We ran r2SCAN+rVV10 on a tetragonal YSi<sub>2</sub> (001)/NaInS<sub>2</sub> (10-14) junction and found that its d<sub>min</sub> (film–substrate) is 2.81 angstrom and its interface dipole potential is 0.39 eV. We ran r2SCAN+rVV10 on the Fm-3m Ag(110)/I222 Ag₂BaSnSe₄(010) interface, lattice match 3 and found that its d<sub>min</sub> (film–substrate) is 2.58 angstrom and its interface dipole potential is -0.829 eV. When Fm-3m Au(100) on Fm-3m SnF3(100) is calculated with r2SCAN+rVV10, the d<sub>min</sub> (film–substrate) is 2.55 angstrom and the interface dipole potential is -0.278 eV. We ran r2SCAN+rVV10 on a Zr<sub>3</sub>O (0001)/Bi<sub>2</sub>Te<sub>2</sub>S (0001) junction and found that its d<sub>min</sub> (film–substrate) is 2.74 angstrom and its interface dipole potential is 0.0912 eV. We ran r2SCAN+rVV10 on a CuBSe<sub>2</sub> (110)/cubic C (110) junction and found that its d<sub>min</sub> (film–substrate) is 1.64 angstrom. We ran r2SCAN+rVV10 on a Pd<sub>2</sub>Ge (10-10)/CaF<sub>2</sub> (111) junction and found that its d<sub>min</sub> (film–substrate) is 2.37 angstrom and its interface dipole potential is 0.65 eV. When Fm-3m Pt(110) on P21/m Bi2In4S9(001) is calculated with r2SCAN+rVV10, the d<sub>min</sub> (film–substrate) is 2.28 angstrom and the interface dipole potential is 0.45 eV. When a MoSi<sub>2</sub> (110)/NaYS<sub>2</sub> (10-14) junction, fit 2 is calculated with r2SCAN+rVV10, the d<sub>min</sub> (film–substrate) is 2.60 angstrom and the interface dipole potential is 0.552 eV. When a PrCd (100)/LiF (100) junction is calculated with r2SCAN+rVV10, the d<sub>min</sub> (film–substrate) is 2.75 angstrom and the interface dipole potential is 1.75 eV. We ran r2SCAN+rVV10 on an Ir<sub>2</sub>P (100)/In<sub>4</sub>Se<sub>3</sub> (100) junction and found that its d<sub>min</sub> (film–substrate) is 2.53 angstrom and its interface dipole potential is 1.11 eV. We ran r2SCAN+rVV10 on P63/mmc Ta2GaC(0001) on P-3m1 ZrS2(0001) and found that its d<sub>min</sub> (film–substrate) is 2.38 angstrom and its interface dipole potential is -0.45 eV. When a Lu (0001)/CaZn<sub>2</sub>As<sub>2</sub> (0001) junction is calculated with r2SCAN+rVV10, the d<sub>min</sub> (film–substrate) is 2.71 angstrom and the interface dipole potential is -0.79 eV. When P63/mmc Ti2AlN(0001) on Cmce LaOS(111) is calculated with r2SCAN+rVV10, the d<sub>min</sub> (film–substrate) is 2.38 angstrom and the interface dipole potential is 1.33 eV. We ran r2SCAN+rVV10 on a V<sub>2</sub>AlC (0001)/InSe (0001) (P6<sub>3</sub>/mmc) junction and found that its d<sub>min</sub> (film–substrate) is 2.39 angstrom and its interface dipole potential is -0.20 eV. When an InP (100)/ZnSe (100) junction, fit 2 is calculated with r2SCAN+rVV10, the closest approach of atoms across the junction is 2.31 angstrom. When Fm-3m NaF(100) on Fd-3m Si(111) is calculated with r2SCAN+rVV10, the d<sub>min</sub> (film–substrate) is 1.74 angstrom. We ran r2SCAN+rVV10 on Pnma MoO3(100) on Fd-3m C(100), fit 2 and found that its d<sub>min</sub> (film–substrate) is 1.22 angstrom. We ran r2SCAN+rVV10 on a PtSn<sub>2</sub> (110)/KO (010) junction and found that its d<sub>min</sub> (film–substrate) is 3.35 angstrom and its interface dipole potential is 1.84 eV. When a cubic C (110)/CuAlS<sub>2</sub> (110) junction is calculated with r2SCAN+rVV10, the d<sub>min</sub> (film–substrate) is 1.83 angstrom. We ran r2SCAN+rVV10 on a Ni<sub>3</sub>Sn<sub>4</sub> (100)/Au<sub>2</sub>O<sub>3</sub> (010) junction and found that its d<sub>min</sub> (film–substrate) is 1.86 angstrom and its interface dipole potential is -1.86 eV. When R-3m LiPb(11-20) on Fm-3m LiF(100), fit 2 is calculated with r2SCAN+rVV10, the d<sub>min</sub> (film–substrate) is 1.88 angstrom and the interface dipole potential is 1.08 eV. We ran r2SCAN+rVV10 on a NbB<sub>2</sub> (10-11)/InGaAs<sub>2</sub> (100) [zincblende (110)] junction and found that its d<sub>min</sub> (film–substrate) is 2.07 angstrom and its interface dipole potential is 0.0175 eV. When P63/mmc Zr(10-10) on I4/mmm CaO2(001) is calculated with r2SCAN+rVV10, the d<sub>min</sub> (film–substrate) is 1.92 angstrom and the interface dipole potential is -1.50 eV. We ran r2SCAN+rVV10 on Pm-3m Ni3Si(110) on Fm-3m HfO2(110) and found that its d<sub>min</sub> (film–substrate) is 1.91 angstrom and its interface dipole potential is 0.96 eV. When a LiZn (111)/cubic ZnS (110) junction is calculated with r2SCAN+rVV10, the d<sub>min</sub> (film–substrate) is 2.20 angstrom and the interface dipole potential is -1.68 eV. We ran r2SCAN+rVV10 on a Sb<sub>2</sub>Te (0001)/SiC (110) (F-43m) junction and found that its d<sub>min</sub> (film–substrate) is 2.20 angstrom and its interface dipole potential is -0.37 eV. We ran r2SCAN+rVV10 on P63/mmc AuSn(0001) on F-43m AlP(110) and found that its d<sub>min</sub> (film–substrate) is 2.41 angstrom and its interface dipole potential is -0.57 eV. We ran r2SCAN+rVV10 on a hexagonal C (0001)/Ba<sub>2</sub>ZnBi<sub>2</sub> (110) junction and found that its d<sub>min</sub> (film–substrate) is 3.10 angstrom and its interface dipole potential is 1.81 eV. We ran r2SCAN+rVV10 on Pnma ZrGe(010) on Cmc21 Si2N2O(110) and found that its d<sub>min</sub> (film–substrate) is 2.09 angstrom and its interface dipole potential is -1.30 eV. We ran r2SCAN+rVV10 on a Cu<sub>15</sub>Si<sub>4</sub> (100)/LaP (100) junction and found that its d<sub>min</sub> (film–substrate) is 2.21 angstrom and its interface dipole potential is 1.20 eV. We ran r2SCAN+rVV10 on a Cu<sub>3</sub>VS<sub>4</sub> (100)/tetragonal ZrO<sub>2</sub> (001) junction and found that its d<sub>min</sub> (film–substrate) is 1.99 angstrom. We ran r2SCAN+rVV10 on a W<sub>5</sub>Si<sub>3</sub> (100)/AlN (10-10) junction and found that its d<sub>min</sub> (film–substrate) is 1.93 angstrom and its interface dipole potential is 0.60 eV.